First-principles data

Crystal  Space group  Functional  Result
BaPdIn  C2/m  r2SCAN meta-GGA  energy above hull 0.0 meV/atom; cohesive energy 3.53 eV/atom; states at Fermi level 0.56 per eV per atom; unenhanced Sommerfeld coefficient 3.93 mJ/(mol K²); density 6.74 g/cm³
Sc6Si2Bi  Immm  r2SCAN meta-GGA  energy above hull 85 meV/atom; cohesive energy 4.59 eV/atom; states at Fermi level 0.67 per eV per atom; unenhanced Sommerfeld coefficient 14.31 mJ/(mol K²); density 4.57 g/cm³; formation energy with spin-orbit coupling -0.603 eV/atom
YNi4ZnGa2  R-3m  r2SCAN meta-GGA  energy above hull 92 meV/atom; cohesive energy 4.13 eV/atom; states at Fermi level 0.55 per eV per atom; unenhanced Sommerfeld coefficient 10.40 mJ/(mol K²); density 7.74 g/cm³
Hf3MnRh2  P4/mmm  r2SCAN meta-GGA  energy above hull 29 meV/atom; cohesive energy 6.18 eV/atom; states at Fermi level 0.47 per eV per atom; unenhanced Sommerfeld coefficient 6.60 mJ/(mol K²); density 13.25 g/cm³; formation energy with spin-orbit coupling -0.661 eV/atom
Zr4Ru5Sn  P4/mmm  r2SCAN meta-GGA  energy above hull 71 meV/atom; cohesive energy 6.37 eV/atom; states at Fermi level 0.19 per eV per atom; unenhanced Sommerfeld coefficient 4.4 mJ/(mol K²); density 9.58 g/cm³; formation energy with spin-orbit coupling -0.622 eV/atom
LaY2Co2B2N3  I4/mmm  r2SCAN meta-GGA  energy above hull 66 meV/atom; cohesive energy 6.02 eV/atom; states at Fermi level 0.19 per eV per atom; unenhanced Sommerfeld coefficient 4.6 mJ/(mol K²); density 6.51 g/cm³
Sr2BiZrO6  P21/c  r2SCAN meta-GGA  energy above hull 55 meV/atom; cohesive energy 5.60 eV/atom; states at Fermi level 0.28 per eV per atom; unenhanced Sommerfeld coefficient 6.5 mJ/(mol K²); density 6.46 g/cm³; formation energy with spin-orbit coupling -2.690 eV/atom
BaSr2PdO5  Immm  r2SCAN meta-GGA  energy above hull 28 meV/atom; cohesive energy 4.91 eV/atom; states at Fermi level 0.12 per eV per atom; unenhanced Sommerfeld coefficient 2.43 mJ/(mol K²); density 6.03 g/cm³
Sc3Mg2Co  Cmmm  r2SCAN meta-GGA  energy above hull 147 meV/atom; cohesive energy 3.39 eV/atom; states at Fermi level 1.02 per eV per atom; unenhanced Sommerfeld coefficient 14.46 mJ/(mol K²); density 3.06 g/cm³
YSc4Zn5  P4/mmm  r2SCAN meta-GGA  energy above hull 7 meV/atom; cohesive energy 3.16 eV/atom; states at Fermi level 0.79 per eV per atom; unenhanced Sommerfeld coefficient 18.7 mJ/(mol K²); density 5.13 g/cm³
MgPd2Sb2  Pmmn  r2SCAN meta-GGA  energy above hull 119 meV/atom; cohesive energy 3.45 eV/atom; states at Fermi level 0.50 per eV per atom; unenhanced Sommerfeld coefficient 5.90 mJ/(mol K²); density 7.81 g/cm³; formation energy with spin-orbit coupling -0.447 eV/atom
NaYNiH6  F-43m  r2SCAN meta-GGA  energy above hull 51 meV/atom; cohesive energy 3.05 eV/atom; states at Fermi level 0.05 per eV per atom; unenhanced Sommerfeld coefficient 0.99 mJ/(mol K²); density 3.70 g/cm³
Fe2NiAu  P4/mmm  r2SCAN meta-GGA  energy above hull 61 meV/atom; cohesive energy 4.35 eV/atom; states at Fermi level 0.43 per eV per atom; unenhanced Sommerfeld coefficient 4.04 mJ/(mol K²); density 11.7 g/cm³; formation energy with spin-orbit coupling -0.022 eV/atom
Ni15PdAl4  P4/mmm  r2SCAN meta-GGA  energy above hull 39 meV/atom; cohesive energy 4.73 eV/atom; states at Fermi level 0.63 per eV per atom; unenhanced Sommerfeld coefficient 29.4 mJ/(mol K²); density 8.17 g/cm³
La5Ru2Sb  I4/mcm  r2SCAN meta-GGA  energy above hull 49 meV/atom; cohesive energy 4.94 eV/atom; states at Fermi level 0.89 per eV per atom; unenhanced Sommerfeld coefficient 16.80 mJ/(mol K²); density 7.38 g/cm³; formation energy with spin-orbit coupling -0.594 eV/atom
NaMnTiS4  P2/m  r2SCAN meta-GGA  energy above hull 19 meV/atom; cohesive energy 4.25 eV/atom; states at Fermi level 0.18 per eV per atom; unenhanced Sommerfeld coefficient 3.01 mJ/(mol K²); density 2.90 g/cm³